First-principles data

At the DFT-LDA level, a neutral C interstitial in Ti8N5 in P-4m2 (26-atom cell, Ti-rich) (remark: doubtful: it includes the strain energy of another functional's geometry) shows a formation energy of -2.1 eV.
According to r2SCAN+rVV10, the neutral S vacancy in Ta$_2$PdS$_6$ in C2/m (sulfur chemical potential at its upper limit) has a formation energy of 2.0 eV.
At the SevenNet-0 (machine-learned potential) level, neutral F in an interstitial position in orthorhombic CaH$_2$ (supercell size: 24 atoms, chemical potential limit: Ca-rich) shows a formation energy of -3.8 eV.
According to PET-MAD-S 1.6 (machine-learned potential), neutral H in an interstitial position in TaZrCN in R3m (supercell size: 28 atoms, reference: pure elements) has a formation energy of 1.3 eV.
According to PET-OMat-S (machine-learned potential), a neutral Ir vacancy (site 2 of 3) in Ir5CoAl6 in Cmmm (36-atom cell, from the pure elements) has a formation energy of 1.7 eV.
At the r2SCAN meta-GGA level, a neutral O vacancy in Ba2MnNbO6 in I4/mmm (O-rich) shows a formation energy of 4.2 eV.
According to rVV10, a neutral C vacancy (site 1 of 2) in graphite (C) in P6$_3$/mmc (supercell size: 48 atoms, reference: pure elements) has a formation energy of 7.9 eV.
At the PET-OMat-S (machine-learned potential) level, a neutral Mg antisite on the Zn site (site 1 of 3) in Zn$_3$CdMg$_2$S$_6$ in P3m1 (supercell size: 36 atoms, reference: pure elements) shows a formation energy of -1.3 eV.
According to DFT-LDA, the neutral Ga vacancy in AlGaNAs in P3m1 (supercell size: 36 atoms, reference: pure elements) (remark: doubtful: it includes the strain energy of another functional's geometry) has a formation energy of -0.1 eV.
At the GGA-PBE level, a neutral Ga antisite on the Al site in Al$_2$Ga$_3$As$_2$Sb$_3$ in Cm (supercell size: 30 atoms, reference: pure elements) (remark: doubtful: it includes the strain energy of another functional's geometry) shows a formation energy of 0.1 eV.
At the DFT-LDA level, the neutral Te vacancy (next to 2 Hg and 2 Zn) in Zn$_2$Hg$_2$CdTe$_5$ in Cm (supercell size: 30 atoms, reference: pure elements) shows a formation energy of 2.0 eV.
According to PET-OMat-S (machine-learned potential), a neutral Mg vacancy (site 1 of 2) in Mg3B2O6 in Pnnm (44-atom cell, from the pure elements) has a formation energy of 8.9 eV.